{"compound": "CrGeWO6", "space_group": "P42nm", "method": "r2SCAN+U", "electron effective mass [m₀]": 3.90}
{"compound": "MgSiS3", "space_group": "C2/c", "method": "SevenNet-l3i5 (machine-learned potential)", "remark": "without LO-TO splitting", "highest optical phonon frequency at Γ [1/cm]": 540}
{"compound": "hexagonal Ca₃La₃(BO₃)₅", "space_group": "P6₃mc, No. 186", "method": "r²SCAN", "ordinary index of refraction no (E ⊥ c)": 1.856, "refractive index nc (E ∥ c)": 1.834}
{"compound": "hexagonal cuprous phosphide", "system": "substitutional Sn impurity at the P site, 1 of 6 replaced", "method": "WC", "D(E) averaged from about 0.4 eV below to about 0.4 eV above EF [states/eV per atom]": 0.189}